DFT results

## rhombohedral Ca2BC3O5N3 in R3, #146
HSE results
cell volume (hexagonal axes, 126 atoms): 1402 Å³

## cubic GdAs in Fm-3m, #225
vdW-DF-cx results
cell volume (Z = 4): 197.5 Å³
volume per atom: 24.69 Å³

## rhombohedral ZrNb6N7 in R-3m, #166
GGA-PBEsol results
cell volume (hexagonal axes): 447.7 Å³
number of atoms in the cell: 42
volume per atom: 10.66 Å³

## rhombohedral CuInSi2O6 in R32, #155
HISS results
cell volume (hexagonal axes, 30 atoms): 257.7 Å³

## monoclinic RbZnSnCl5 in C2/c, #15
r2SCAN+rVV10 results
cell volume: 971.2 Å³
number of atoms in the cell: 32

## cubic GaAl3P4 in P-43m, #215
r²SCAN results
cell volume: 164.0 Å³
number of formula units Z: 1
volume per atom: 20.50 Å³

## orthorhombic HfZrSe4 in Cmmm, #65
GGA-PBE results
cell volume: 321.6 Å³
number of atoms in the cell: 12
volume per atom: 26.80 Å³

## As2S2Te in R3m
optPBE-vdW results
cell volume (hexagonal axes): 359.4 Å³
number of formula units Z: 3

## tetragonal Ti3AuRh2 in P4/mmm, #123
HSE results
remark: doubtful
cell volume: 93.33 Å³
number of formula units Z: 1

## Sn4H8N2S2 in C2/c
rev-vdW-DF2 results
cell volume (Z = 4): 1092 Å³

## trigonal KMgNiIO6 in P312, #149
r²SCAN results
cell volume: 151.0 Å³
number of formula units Z: 1

## tetragonal La2Pd9Bi in P4/mmm, #123
r²SCAN results
cell volume: 217.3 Å³
number of formula units Z: 1

## orthorhombic SrAu2 in Imma, #74
r2SCAN+rVV10 results
cell volume: 289.2 Å³
number of formula units Z: 4

## orthorhombic TiVO4 in Pmc21, #26
GGA-PBEsol results
cell volume (12 atoms): 191.0 Å³

## rhombohedral ScGe3S6H3 in R3m, #160
r²SCAN results
cell volume (hexagonal axes, 39 atoms): 976.5 Å³
volume per atom: 25.04 Å³

## rutile-type IrO2
r2SCANh results
cell volume: 63.36 Å³
number of atoms in the cell: 6

## rock-salt LuN
GGA-PBE results
cell volume (Z = 4): 108.0 Å³

## monoclinic Na4BaSrCd2Sb4 in Pm, #6
SevenNet-l3i5 (machine-learned potential) results
cell volume: 371.5 Å³
number of formula units Z: 1

## AlGaSe2Te in R3m
r2SCAN+D3(BJ) results
cell volume (hexagonal axes): 373.0 Å³
number of formula units Z: 3

## triclinic ZnNi9O10 in P-1, #2
r2SCAN+U results
cell volume: 184.2 Å³
number of atoms in the cell: 20

## antifluorite Mg2Ge
r2SCAN+rVV10 results
cell volume: 256.3 Å³
number of atoms in the cell: 12

## rhombohedral LuGaO3 in R3c, #161
GGA-PBEsol results
cell volume (hexagonal axes, Z = 6): 332.9 Å³

## Hf2ZrVN4 in Pmmm
HSE results
cell volume (Z = 1): 89.94 Å³

## orthorhombic NaAgCO3 in Ibca, #73
r²SCAN results
cell volume (Z = 8): 601.4 Å³